DFT results

Task: estimate the r²SCAN result for Ag3RhCl2F6 in C2/m.
Answer: energy above the hull (EAH) 0.0 meV per atom, E_coh 3.14 eV atom⁻¹, D(E_F) 0.32 per eV per atom, unenhanced Sommerfeld coefficient γ 9.1 mJ/(mol K²) and mass density 5.21 g/cm³

Q: What does r²SCAN give for LaIrAl in Pbcm?
A: The energy above the hull (EAH) is 0.0 meV per atom, the E_coh is 5.77 eV atom⁻¹, the D(E_F) is 0.45 per eV per atom, the unenhanced Sommerfeld coefficient γ is 3.18 mJ/(mol K²), the mass density is 9.20 g/cm³ and the ΔE_f with SOC is -0.872 eV atom⁻¹.

Task: estimate the r2SCAN+rVV10 result for glassy Hf26.2La6.5Si1.7O65.6 (remark: a learned potential made the glass).
Answer: phonon entropy S_ph (T = 300 K) 2.53 k_B per atom and phonon zero-point energy 66.5 meV per atom

In the lab, CaMoO4 (I41/a) shows a heat capacity of 114.3 J/(mol K) (single crystal, 298 K).
Q: What does r2SCAN, harmonic, at constant volume give for powellite (CaMoO4)?
A: The r2SCAN harmonic phonon heat capacity at 298 K is 112.2 J/(mol K).

Task: estimate the r²SCAN result for Y4Sc3Rh2 in C2/m.
Answer: energy above the hull (EAH) 59 meV per atom, E_coh 4.81 eV atom⁻¹, D(E_F) 0.85 per eV per atom, unenhanced Sommerfeld coefficient γ 18.00 mJ/(mol K²) and mass density 5.00 g/cm³

Q: What does r²SCAN give for Rb4MgF6 in R-3c?
A: The phonon entropy at 50 K is 48 J/(mol K), the phonon entropy at 100 K is 132 J/(mol K), the phonon entropy at 200 K is 270 J/(mol K), the phonon entropy at 298 K is 365 J/(mol K), the phonon entropy at 600 K is 549 J/(mol K) and the phonon entropy at 1000 K is 686 J/(mol K).

Task: estimate the r²SCAN result for Ti2NbPt9 in P4/mmm.
Answer: energy above the hull (EAH) 55 meV per atom, E_coh 6.38 eV atom⁻¹, D(E_F) 0.66 per eV per atom, unenhanced Sommerfeld coefficient γ 18.5 mJ/(mol K²), mass density 17.6 g/cm³ and ΔE_f with SOC -0.781 eV atom⁻¹

Q: What does r²SCAN give for Li2Si3O7 in Pbcm?
A: The isochoric heat capacity C_V at T = 50 K is 19 J/(mol K), the isochoric heat capacity C_V at T = 100 K is 58 J/(mol K), the isochoric heat capacity C_V at T = 200 K is 134 J/(mol K), the isochoric heat capacity C_V at T = 298 K is 185 J/(mol K), the isochoric heat capacity C_V at T = 600 K is 254 J/(mol K) and the isochoric heat capacity C_V at T = 1000 K is 281 J/(mol K).

Q: What does r²SCAN give for Gd2S3 in Pnma?
A: The isochoric heat capacity C_V at T = 50 K is 33.5 J/(mol K), the isochoric heat capacity C_V at T = 100 K is 74.0 J/(mol K), the isochoric heat capacity C_V at T = 200 K is 106.5 J/(mol K), the isochoric heat capacity C_V at T = 298 K is 116.0 J/(mol K), the isochoric heat capacity C_V at T = 600 K is 122.5 J/(mol K) and the isochoric heat capacity C_V at T = 1000 K is 124.0 J/(mol K).

Task: estimate the PBEsol+DMFT result for the (110) HfNbMn2 surface in Fm-3m (4.3 Å film).
Answer: electronic heat capacity coefficient 48.24 mJ/(mol K²)

Q: What does r²SCAN give for IrAgZn2 in Fm-3m?
A: The energy above the hull (EAH) is 93 meV per atom, the E_coh is 3.36 eV atom⁻¹, the D(E_F) is 0.32 per eV per atom, the unenhanced Sommerfeld coefficient γ is 3.04 mJ/(mol K²), the mass density is 12.47 g/cm³ and the ΔE_f with SOC is -0.118 eV atom⁻¹.

Q: What does r2SCAN+U give for Zn2VO(PO4)2 in I4cm?
A: The phonon entropy at 50 K is 25 J/(mol K), the phonon entropy at 100 K is 76 J/(mol K), the phonon entropy at 200 K is 176 J/(mol K), the phonon entropy at 298 K is 262 J/(mol K), the phonon entropy at 600 K is 452 J/(mol K) and the phonon entropy at 1000 K is 615 J/(mol K).

Task: estimate the r²SCAN result for MgTiNi2Sb2 in I-42d.
Answer: isochoric heat capacity C_V at T = 50 K 28.2 J/(mol K), isochoric heat capacity C_V at T = 100 K 81.6 J/(mol K), isochoric heat capacity C_V at T = 200 K 126.0 J/(mol K), isochoric heat capacity C_V at T = 298 K 138.0 J/(mol K), isochoric heat capacity C_V at T = 600 K 146.4 J/(mol K) and isochoric heat capacity C_V at T = 1000 K 148.8 J/(mol K)

Q: What does r²SCAN give for glassy W5B4N (remark: a learned potential made the glass)?
A: The total DOS at the Fermi level is 0.35 per eV per atom and the γ_band is 1.01 ×10⁻⁴ k_B/K per atom.

Task: estimate the PBEsol+DMFT result for Hf2CoSi2 in C2/m.
Answer: electronic heat capacity coefficient 8.690 mJ/(mol K²)

Task: estimate the r²SCAN result for FeAl3Si2 in Pbcn.
Answer: phonon entropy at 50 K 4.2 J/(mol K), phonon entropy at 100 K 25.2 J/(mol K), phonon entropy at 200 K 82.2 J/(mol K), phonon entropy at 298 K 129.6 J/(mol K), phonon entropy at 600 K 226.2 J/(mol K) and phonon entropy at 1000 K 300.6 J/(mol K)